Compound	Symmetry	Theory	Remark	Result
uranium iridium boride (UIr<sub>3</sub>B<sub>2</sub>)	P6/mmm	r²SCAN	the magnetic order is undecided	magnetic moment 0.00 μB/formula unit
lautite (CuAsS)	-	HSE	-	magnetic moment 0.00 μB/formula unit
nickel oxide (NiO)	R-3m	HSE	-	net magnetic moment 0.00 μB/formula unit
silver iridium oxide (AgIrO<sub>2</sub>)	R-3m	vdW-DF3-opt2	-	net moment per formula unit 0.00 μB
ScReB2	Pnma	r²SCAN	-	magnetic moment per formula unit 0.00 μB
lithium cadmium chromium fluoride (Li<sub>2</sub>CdCrF<sub>7</sub>)	Ima2	r²SCAN	another spin order may be lower	total spin moment 3.00 μB per formula unit
manganese cobalt silicide (MnCoSi)	Pnma	GGA-PBEsol	-	magnetic moment per formula unit 3.30 μB
lithium lanthanum plutonium fluoride (Li<sub>2</sub>LaPuF<sub>8</sub>)	I-4	r²SCAN	-	magnetic moment per formula unit 5.00 μB
bismuth nickel gallium oxide (BiNi<sub>2</sub>GaO<sub>6</sub>)	R3	HSE	-	total spin moment per formula unit 0.00 μB
potassium iron fluoride (K<sub>3</sub>Fe<sub>2</sub>F<sub>7</sub>)	I4/mmm	r²SCAN	-	total spin moment 0.00 μB/formula unit
UAsSe	P4/nmm	GGA-PBEsol	-	total magnetic moment 2.25 μB per formula unit
EuAg<sub>3</sub>Au<sub>2</sub> intermetallic	Cmmm	r²SCAN	another spin order may be lower	total magnetic moment per formula unit 7.19 μB